Computed values

When monoclinic KFeN2 (space group C2/c, #15) is calculated with r²SCAN, the cell volume (Z = 4) is 266.7 Å³.
When Cs4BeAs2 (space group R-3m) is calculated with HSE, the conventional cell volume (hexagonal axes, 21 atoms) is 917.8 Å³ and the volume per atom is 43.70 Å³.
We ran r²SCAN on Y2Ag4Zn3 (space group Fmmm) and found that its volume of the unit cell is 668.2 Å³ and its number of formula units Z is 4.
When MgZn3SSe3 (space group P3m1) is calculated with r²SCAN, the volume of the unit cell is 181.4 Å³ and the number of formula units Z is 1.
We ran optB88-vdW on L12 Ni3Ge (space group Pm-3m) and found that its unit-cell volume is 45.70 Å³ and its number of formula units Z is 1.
We ran r2SCAN+rVV10 on trigonal BaScPt3 (space group P-3m1, #164) and found that its cell volume V (10 atoms) is 210.6 Å³.
When TiTaRu2 (space group P4/mmm) is calculated with GGA-PBE, the unit cell volume is 60.97 Å³, the number of atoms in the cell is 4 and the volume per atom is 15.24 Å³.
When tetragonal Hf4PtRh (space group P4/mmm, #123) is calculated with GGA-PBEsol, the unit cell volume (6 atoms) is 111.0 Å³.
We ran r²SCAN on monoclinic LaY3O8 (space group Cm, #8) and found that its volume of the unit cell is 321.8 Å³ and its number of atoms in the cell is 24.
We ran SevenNet-0 (machine-learned potential) on hexagonal CaPdO3 (space group P63/mmc, #194) and found that its unit cell volume (Z = 2) is 128.3 Å³.
We ran mBEEF on tetragonal Sc2AuTl (space group P4/mmm, #123) and found that its conventional cell volume is 85.17 Å³ and its number of atoms in the cell is 4.
When orthorhombic Hf2TiGeO8 (space group Cmmm, #65) is calculated with MACE-MPA-0 (machine-learned potential), the unit cell volume is 274.9 Å³ and the number of formula units Z is 2.
When SnTaNbO6 (space group Cm) is calculated with OFR2, the volume of the conventional unit cell (18 atoms) is 259.9 Å³.
We ran GGA-PBEsol on orthorhombic SnGeO4 (space group Cmmm, #65) and found that its conventional cell volume is 129.5 Å³, its number of formula units Z is 2 and its volume per atom is 10.79 Å³.
We ran r²SCAN on cubic Sr2MnTiO6 (space group Fm-3m, #225) and found that its conventional cell volume (40 atoms) is 454.8 Å³.
When orthorhombic hafnium germanate (HfGeO4) (space group Cmmm, #65) is calculated with PET-MAD-S 1.6 (machine-learned potential), the volume of the unit cell is 131.0 Å³, the number of atoms in the cell is 12 and the volume per atom is 10.91 Å³.
We ran r²SCAN on Cs2SnF3Br (space group I4mm) and found that its volume of the unit cell (Z = 2) is 422.1 Å³.
We ran r²SCAN on Y2NbCo2 (space group Immm) and found that its unit cell volume (Z = 2) is 194.6 Å³.
When orthorhombic RbBa2Nb3O10 (space group Amm2, #38) is calculated with r²SCAN, the volume of the unit cell is 489.0 Å³ and the number of atoms in the cell is 32.
We ran MACE-MPA-0 (machine-learned potential) on tetragonal CaCo2Ge2 (space group I4/mmm, #139) and found that its volume of the unit cell is 163.5 Å³, its number of formula units Z is 2 and its volume per atom is 16.35 Å³.
We ran Stillinger-Weber (force field) on trigonal Hg3Zn3S4Se2 (space group P3m1, #156) and found that its unit cell volume (Z = 1) is 280.7 Å³.
We ran PET-MAD-S 1.6 (machine-learned potential) on Cu4Ag2Al9 (space group C2) and found that its volume of the conventional unit cell (30 atoms) is 441.3 Å³ and its volume per atom is 14.71 Å³.
When cubic Bi12HfO20 (space group I23, #197) is calculated with HSE, the cell volume is 1085 Å³ and the number of formula units Z is 2.
We ran r²SCAN on tetragonal La2Ni2Zn (space group P4/mbm, #127) and found that its volume of the unit cell (Z = 2) is 211.3 Å³ and its volume per atom is 21.13 Å³.